Calculated properties

Crystal  Space group  Functional  Result
Al5P3AsSb  R3m, #160  PET-MAD-S 1.6 (machine-learned potential)  unit cell volume (hexagonal axes) 678.6 Å³; number of atoms in the cell 30
TaVN2  P4/mmm, #123  PET-OMat-S (machine-learned potential)  cell volume V 39.92 Å³; number of atoms in the cell 4
Mg5Zn3Se8  R3m, #160  PBE  unit cell volume (hexagonal axes) 987.3 Å³; number of formula units Z 3
Lu16Bi15NbO48  P1, #1  r2SCAN  unit cell volume (80 atoms) 1210 Å³; volume per atom 15.13 Å³
CoAuSn  I4/mmm, #139  PBEsol  cell volume 200.7 Å³; number of atoms in the cell 12
In2MoO5  Cc, #9  r2SCAN+U  unit cell volume (96 atoms) 1205 Å³; volume per atom 12.55 Å³
Sr2ZnN2  C2/m, #12  PBEsol  cell volume V 372.1 Å³; number of formula units Z 4; volume per atom 18.61 Å³
Sr3NiRu2O9  C2/c  r2SCAN  volume of the conventional unit cell 721.8 Å³; number of formula units Z 4
SnGe  P-6m2, #187  PBEsol  conventional cell volume 114.1 Å³; number of formula units Z 2
Ga3SbN3As  P3m1  r2SCAN  unit cell volume (Z = 1) 118.5 Å³
Mg3CdTe4  P-43m  PET-OMAD-S (machine-learned potential)  unit cell volume 268.4 Å³; number of formula units Z 1; volume per atom 33.55 Å³
Na3AuO  Pm-3m  BEEF-vdW  volume of the conventional unit cell (5 atoms) 99.73 Å³
Ti3Zn2Ga  P4/mmm, #123  SevenNet-l3i5 (machine-learned potential)  unit cell volume (6 atoms) 93.12 Å³
Sr3Rh8B6  Fmmm, #69  r2SCAN  volume of the conventional unit cell 950.6 Å³; number of atoms in the cell 68; volume per atom 13.98 Å³
HfTiSi4  Amm2, #38  SevenNet-l3i5 (machine-learned potential)  unit cell volume 183.8 Å³; number of formula units Z 2
YRu12B6  R-3m  LDA+SOC  unit cell volume (hexagonal axes, Z = 3) 680.1 Å³
CuMoN2  P63/mmc  r2SCAN  conventional cell volume 77.60 Å³; number of atoms in the cell 8; volume per atom 9.700 Å³
MgZn2N2  P-3m1  HSE06+D3  unit cell volume (Z = 1) 52.45 Å³; volume per atom 10.49 Å³
TaMn3Rh4  P4/mmm, #123  r2SCAN  unit-cell volume (Z = 1) 116.6 Å³; volume per atom 14.57 Å³
W2HfSi6  C2/m, #12  PBEsol  cell volume V (Z = 2) 257.5 Å³; volume per atom 14.31 Å³
Sr3AlO  Pm-3m, #221  PBEsol  cell volume (Z = 1) 133.5 Å³; volume per atom 26.70 Å³
La3Ni2Ge2As  R-3m  r2SCAN  unit cell volume (hexagonal axes, 24 atoms) 558.7 Å³
ZrCo2BSi  I4mm, #107  SevenNet-l3i5 (machine-learned potential)  conventional cell volume 118.6 Å³; number of formula units Z 2
Cd5HgSe6  P3m1  r2SCAN  volume of the conventional unit cell (Z = 1) 347.9 Å³